Computed values

We ran DFT-HSE06 on Pb on Bi's site in BiScS3 in P21/m (remark: further charges may be stable) and found that its (+1/+2) charge transition level above the VBM is 0.10 eV, its (+1/+2) charge transition level below the CBM is 1.71 eV, its (−1/+1) charge transition level above the VBM is 0.19 eV and its (−1/+1) charge transition level below the CBM is 1.62 eV.
We ran DFT (LDA) on Mo$_{3}$ZrSe$_{8}$ in P-3m1, trigonal (on the lattice of Hf3ZrSe8) and found that its net spin moment is 0.00 μ_B/atom.
We ran DFT-r2SCAN on Ca6Pt2Au in Immm and found that its Bader partial charge averaged over Ca sites is 1.27 e, its Bader partial charge averaged over Pt sites is -2.63 e and its Bader partial charge averaged over Au sites is -2.37 e.
When Bi4Ti3O12 in Aea2 is calculated with DFT-r2SCAN, the energy above hull (E$_{hull}$) is 0.0 meV per atom, the cohesion energy is 5.30 eV per atom, the D$_{calc}$ is 7.93 g/cc and the heat of formation with spin-orbit effects included is -2.187 eV per atom. Measurements on it find a density of 7.85 g/cm³ (orthorhombic).
When a (10-12)-oriented surface of BaGa(BO$_{3}$)F$_{2}$ in P6$_{3}$/m, hexagonal (terminated by F (out of OF) over O (out of OF) and F) is calculated with DFT-r2SCAN, the surface energy per unit area is 0.79 J m⁻².
When La7As5Te in Cmcm is calculated with r²SCAN+rVV10, the N(E$_{F}$) with SOC is 0.50 per eV per atom.
When TlHoTe$_{2}$ in R-3m, rhombohedral is calculated with DFT-HSE06 (remark: 4f levels left out), the theoretical minimum direct energy gap is 1.97 eV.
We ran DFT-r2SCAN on BaMg$_{9}$In$_{3}$ in C2/m, monoclinic and found that its maximum ρλ over the transport axes is 26.4 ×10⁻¹⁶ Ω m².
When Sc4CNO2 in I4/mmm is calculated with MS1, the DOS near E$_{F}$ (about ±0.2 eV) is 0.177 states/eV per atom.
When electrons in the conduction band of C$_{18}$H$_{12}$N$_{6}$O$_{4}$Zn in C2, monoclinic is calculated with r²SCAN + spin-orbit coupling (remark: The electrons are so heavy that they may hop rather than move in bands, which the calculation assumes), the absolute Seebeck coefficient S(T = 900 K) at doping level N = 1e+18 cm⁻³ is -768 μV/K, the absolute Seebeck coefficient S(T = 900 K) at doping level N = 1e+19 cm⁻³ is -570 μV/K, the absolute Seebeck coefficient S(T = 900 K) at doping level N = 1e+20 cm⁻³ is -371 μV/K and the absolute Seebeck coefficient S(T = 900 K) at doping level N = 1e+21 cm⁻³ is -168 μV/K.
We ran DFT-r2SCAN on Ca$_{3}$Ni$_{4}$Si$_{2}$ in C2/m, monoclinic and found that its ε$_{2}$ at 3 eV excluding the intraband (Drude) term is 8.7 and its ε$_{2}$ at 5 eV excluding the intraband (Drude) term is 5.2.
We ran r²SCAN+rVV10 on C$_{18}$H$_{6}$F$_{18}$N$_{2}$ in P-1, triclinic and found that its energy above hull (E$_{hull}$) is 229 meV per atom, its cohesion energy is 4.99 eV per atom and its D$_{calc}$ is 2.16 g/cc.